| Formula | Space group | System | Functional | Remark | Result |
|---|---|---|---|---|---|
| Lu4N20Zr15 | R-3m | - | a learned potential, on a structure that the potential relaxed and DFT didn't | - | V_MLIP (MLIP-relaxed geometry, not DFT-relaxed) 12.19 Å^3/atom; MLFF formation energy E_form of the MLFF-optimised structure without DFT re-optimisation -1.852 eV per atom; MLIP energy above competing phases (MLIP-relaxed structure, no DFT relaxation) 60 meV atom⁻¹ |
| Cu2MnPt5 | I4/mmm | - | r²SCAN + spin-orbit coupling | - | orbital moment of Cu for c-axis magnetisation -0.003 μ_B |
| BaBiNbO6 | P-31c | - | r2SCAN meta-GGA | - | electron eff. mass (ab plane) 0.47 m0; electron mass parallel to the c-axis 19 m0 |
| HfS6Zr | Pm | - | r²SCAN+rVV10 | - | rms vibrational amplitude of hafnium along a single axis at T = 0 K 0.031 angstrom; rms vibrational amplitude of zirconium along a single axis at T = 0 K 0.036 angstrom; rms vibrational amplitude of sulfur along a single axis at T = 0 K 0.051 angstrom |
| IrO6SrV | C2 | - | r2SCAN meta-GGA | - | Curie–Weiss θ -54 K |
| NiP | Cmc21 | - | r2SCAN meta-GGA | - | L* (CIELAB colour) 78; redness (a*) -1; b* coordinate in CIELAB colour space 2; CIELAB chroma C* 2 |
| Ir5Ni | P4/mmm | - | DFT (PBEsol) | without LO-TO splitting | highest phonon wavenumber at q = 0 (without LO–TO splitting) 254 cm-1 |
| GeSnV6 | Pm-3 | pressurized to 6 GPa | PBEsol+DMFT | - | largest local d moment surviving at long times in the paramagnet 0.341 μ_B; highest instantaneous on-site magnetic moment of the d electrons 1.907 μ_B; mass enhancement factor 1.340 |
| CoTa2 | I4/mcm | Ni_Ta center, 1 out of 16 | r2SCAN meta-GGA | - | substitutional energy 0.7 eV |
| N2SeTh2 | P-3m1 | - | r2SCAN meta-GGA | - | strongest IR peak position 352 cm-1; integrated molar absorption coefficient of the strongest IR band 4981 km/mol; combined IR intensity of all vibrational modes 7534 km/mol; frequency of the highest polar LO mode 610 cm-1 |
| Ru3Ta2Zn | P4/mmm | 99Ru Mössbauer spectrum | r2SCAN meta-GGA | - | ⟨δ⟩ relative to Ru metal -0.18 mm/s |
| MgZn2S3 | Imm2 | Li on Mg's site | r²SCAN with HSE06 band edges | further charges may be stable | unpaired electron number in the q = 0 state 1; unpaired electron number in the q = -1 state 0.00 |
| BSe | R3m | - | r²SCAN+rVV10 | - | energy above the convex hull 30 meV atom⁻¹; cohesive energy 4.71 eV per atom; theoretical density 4.58 g/cm3 |
| CoV3O8 | P1 | - | r²SCAN+U | - | mean Bader charge on cobalt atoms 1.48 e; mean Bader charge on vanadium atoms 2.31 e; mean Bader charge on oxygen atoms -1.05 e |
| Bi2Cs2Pd | Cmcm | - | r²SCAN+rVV10 | - | theoretical density 6.58 g/cm3; energy above the convex hull of competing phases -38 meV atom⁻¹; cohesive energy 2.73 eV per atom |
| chromatite (CaCrO4) | - | Cl_O center | r²SCAN with HSE06 band edges | - | unpaired electron number in the q = +1 state 0.00; unpaired electron number in the q = 0 state 1 |
| CoRuScZr | F-43m | - | r²SCAN+rVV10 | doubtful: a missing or small moment may come from starting with too little spin, or none | density of states within about 0.2 eV of the Fermi energy 0.427 states/eV per atom; Fermi velocity averaged over the Fermi surface 3.561 10⁵ m/s |
| (11-20)-oriented Cu7Pd2 surface | P-31m | 9.0 Å thin film | r2SCAN meta-GGA | - | density of states within about 0.2 eV of the Fermi energy 0.333 states/eV per atom |
| LaNa4Np3Se8 | R-3m | - | r²SCAN+rVV10 | - | electron occupation of the 4p subshell per selenium atom 4.7; mean energy of the filled selenium 4p states measured from the valence band edge -2.86 eV |
| LaAl4Ac3O12 | P4/mmm | temperature: 300, grain: 20 | Boltzmann equation in PET-MAD, on a structure that the potential relaxed and DFT didn't | - | direction-averaged lattice thermal conductivity at 300 K from the phonon BTE with a machine-learning interatomic potential 11.14 W/m-K; lattice thermal conductivity (LTC) along the highest-LTC direction, MLFF-based BTE, 300 K 11.68 W/m-K; smallest principal value of the MLIP-based BTE lattice thermal conductivity tensor at 300 K 10.05 W/m-K; κ_L anisotropy (max/min) at 300 K from the phonon BTE with an ML potential 1.16; average lattice thermal conductivity without isotope scattering at 300 K from the Boltzmann transport equation with a machine-learned interatomic potential 11.15 W/m-K; average fractional linewidth Γ/ω at T = 300 K from the phonon BTE with an ML potential 1.70 % |
| β-Li3O4P | - | C_O center, 4b site (0.21, 0.69, 0.4) | HSE06 hybrid DFT | - | (-/2-) charge transition level above the VBM 6.31 eV; (-/2-) charge transition level below the CBM 1.70 eV |
| Ba8In6O17 | C2/m | - | r2SCAN meta-GGA | - | elastic stiffness constant C44 40.5 GPa; elastic stiffness constant C55 46.2 GPa; elastic stiffness constant C66 37.3 GPa; elastic stiffness constant C15 -14.9 GPa; elastic stiffness constant C25 -9.8 GPa; elastic stiffness constant C35 -14.1 GPa |
| WMoSe4 | Cmm2 | - | r²SCAN+rVV10 | - | volume 21 Å^3/atom |
| Mo6AgNi | Pm-3 | - | DFT (PBEsol) | - | lowest optical phonon frequency at Γ (imaginary shown as negative) 122.0 cm-1; electron-phonon mass enhancement parameter λ 0.875; mean free path of electrons at 300 K 2.389 nm |
| AgF8Hg2Y | I422 | - | r2SCAN meta-GGA | - | theoretical band gap 1.0 eV |
| CdCl6GeLi2 | R3 | - | HSE06 hybrid DFT | - | theoretical minimum direct band gap 4.35 eV; theoretical band gap with SOC 4.10 eV |
| IrO6TiY | C2/c | - | HSE06 hybrid DFT | - | theoretical band gap 1.6 eV |
| cubic ZnAl2O4(110) on tetragonal Si3Ge(112) [diamond structure (110)] | - | - | r²SCAN+rVV10 | - | W_sep 1.70 J/m2; smallest cross-interface atomic separation 1.73 angstrom; interfacial dipole shift -0.490 eV |
| FeNi5Pt2 | I4/mmm | - | r2SCAN meta-GGA | - | interband imaginary permittivity ε″ at 3 eV 12; interband imaginary permittivity ε″ at 5 eV 5.4 |
| Sc9Mg5Ni4 | P4/mmm | - | r2SCAN meta-GGA | - | volume 20 Å^3/atom |
| Ag4Ge2HgS7 | Cc | - | r2SCAN meta-GGA | signs depend on the cell's orientation | EO coefficient r42 1.85 pm/V; EO coefficient r11 -1.73 pm/V; EO coefficient r53 -1.63 pm/V; EO coefficient r31 -0.66 pm/V |
| CrB-type SrGe | Cmcm | - | r2SCAN meta-GGA | - | electrical resistivity due to phonon scattering at 300 K in the direction of highest conductivity (r²SCAN plus any spin-orbit coupling correction) 22.13 μΩ cm |